First-principles data

triclinic Na$_{2}$ZrSn$_{2}$O$_{7}$ (P$\bar{1}$, triclinic) / r2SCAN+rVV10 / heat of formation -2.31 eV/atom
trigonal AgSbTeO$_{6}$ (P$\bar{3}$1c, trigonal), hole carriers / r2SCAN with spin–orbit coupling (remark: The undoped crystal's own electrons and holes change the coefficient by 10 μV/K or more up to 10¹⁸ per cm³ at 600 K and up to 10²⁰ at 900 K, and the second set's often at heavier doping and lower temperature too. Those values, of which some even have their sign reversed, hang on the gap, and on giving electrons and holes the same relaxation time. r2SCAN usually makes a gap too narrow. HSE06 gives these bands a gap of 1.85 eV) / maximum power factor divided by relaxation time at 300 K 44 ×10¹⁰ W/(m K² s)
orthorhombic YSc$_{2}$Rh (Immm, orthorhombic) / r²SCAN / bandwidth of hyperbolic dispersion 0.00 eV / mean interband ε″ (800–2500 nm) 29
orthorhombic MgTe$_{2}$F$_{10}$ (Ibam, orthorhombic) / r2SCAN+rVV10 / heat of formation -2.59 eV/atom